Zr₃TiO₈ in P-43m; MACE-MPA-0 (machine-learned potential); cell volume V 136.1 Å³; number of formula units Z 1
LuCr₄Cu₃O₁₂ in Im-3; PBEsol; cell volume V 370.9 Å³; number of formula units Z 2
tetragonal LiMn₂O₄; r2SCAN; cell volume V 275.8 Å³; number of formula units Z 4
LiGeBS₄ in I-4; r2SCAN+rVV10; cell volume V 254.2 Å³; number of formula units Z 2
Cu₂GeO₅ in Pm; r2SCAN; cell volume V (Z = 10) 852.0 Å³
RbCuFe₂Cl₈ in C2/m; r2SCAN+U+rVV10; cell volume V (24 atoms) 633.6 Å³; volume per atom 26.40 Å³
Y₄Rh₇Ge₆ in Im-3m; r2SCAN; cell volume V (Z = 2) 583.8 Å³
Gd₂Cr₃Pt₁₅ in R-3m; r2SCAN; cell volume V (hexagonal axes) 956.4 Å³; number of formula units Z 3